With r2SCAN+rVV10, we obtain for Co3TeO6 (space group R3) (remark: the magnetic order is undecided) a total magnetic moment of 3.0 μB per formula unit.

Calculations on AuGdSi (space group P63/mmc) with r2SCAN yield a magnetic moment of 7.25 μB/formula unit.

Calculations on NiCoGd3 (space group C2/m) with PBE+U yield a magnetic moment of 22.19 μB/formula unit.

With r2SCAN+U, we obtain for Mg4NiO5 (space group Fdd2) a net moment of 0.00 μB/formula unit.

Calculations on FeNi (space group Pm-3m) with r2SCAN+rVV10 yield a magnetic moment of 3.74 μB per formula unit.

With r2SCAN, we obtain for TaMnMg4N6 (space group Fdd2) a net magnetic moment of 2.14 μB/formula unit.

Calculations on Ta2Ir3B5 (space group C2/m) with r2SCAN yield a total magnetic moment of 0.00 μB per formula unit.

With r2SCAN+rVV10, we obtain for Dy5Na3Cl18 (space group P3) (remark: 4f moments left out) a total magnetic moment per formula unit of 0.00 μB.